First-principles data

When Zn2GeSiN4 [I-4] is calculated with r²SCAN+D3(BJ)-ATM (remark: without LO-TO splitting), the highest Γ-point phonon frequency is 842 cm⁻¹. When C6H4BF3O2 [P-1] is calculated with r²SCAN+rVV10, the band gap pressure coefficient is -239 meV/GPa, the theoretical band-gap deformation potential dE_g/d ln V is 2.91 eV, the theoretical V(∂E_g^dir/∂V) is 1.25 eV and the B is 12.2 GPa. When BaSrAgIn [Amm2] is calculated with DFT-r2SCAN, the unscreened Drude plasma energy is 3.22 eV, the minimum unscreened ħω_p over polarizations is 2.26 eV, the lowest plasmon energy ħω_pl is 8.42 eV, the −ε_1/ε_2 at 633 nm is 0.42, the solar energy absorption of an opaque layer is 43 % and the visible transmittance T_vis at a film thickness of 10 nm is 47 %. We ran DFT-r2SCAN on Nd3Ni6Ga2 [Im-3m] (remark: 4f levels left out) and found that its theoretical band gap is 0.0 eV. We ran r²SCAN+rVV10 on La3Te5 [P6_3/mcm] and found that its La 5d PDOS at E_F (states/eV/La atom) is 0.023, its La 4f PDOS at E_F (states/eV/La atom) is 0.016, its Te 5s PDOS at E_F (states/eV/Te atom) is 0.003 and its Te 5p PDOS at E_F (states/eV/Te atom) is 0.063. We ran r²SCAN with independent particles and HSE06's gap, at long wavelengths on CuAu-I-type Ga2SbAs and found that its Δn(ω→0) in the IPA is 0.040 and its zero-frequency IPA refractive index n(0) is 3.51. We ran DFT-r2SCAN on CaPt2Au4 [I4/mmm] and found that its nearest-neighbour Pt–Pt distance is 2.73 Å, its nearest-neighbour Au–Au distance is 2.79 Å and its shortest Ca–Au bond length is 2.90 Å. We ran DFT-r2SCAN on BaRuVO6 [P312] and found that its magnitude of C_Q(Ru) is 16.0 MHz, its highest ν_NQR(Ru) is 4.79 MHz, its EFG tensor eigenvalue V_zz for V is 0.54 ×10²¹ V/m², its (V_xx − V_yy)/V_zz at the V site is 0.17, its magnitude of C_Q(V) is 0.681 MHz and its highest ν_NQR(V) is 0.145 MHz. We ran DFT-r2SCAN on MnAlO3(OH) [Pm] and found that its maximum on-site magnetic moment is 2.45 μ_B, its μ_0M_s is 0.00 T and its energy advantage of parallel spin alignment over the best alternative arrangement is -12 meV per magnetic atom. When ottemannite (Sn2S3) [Pnma] (+1.5% uniaxial strain along [010]) is calculated with DFT-PBEsol, the lowest optical-branch frequency at the BZ center (negative for an imaginary mode) is 32.04 cm⁻¹. When Ca2Pd6ZnB [R-3m] is calculated with DFT-r2SCAN, the Ca 3d PDOS at E_F (states/eV/Ca atom) is 0.17, the Pd 4d PDOS at E_F (states/eV/Pd atom) is 0.12, the Zn 3d PDOS at E_F (states/eV/Zn atom) is 0.006 and the B 2p PDOS at E_F (states/eV/B atom) is 0.38. We ran r²SCAN with spin–orbit coupling on Ta4FeP [P4/mcc] and found that its MCA energy is -1.1 meV per magnetic atom.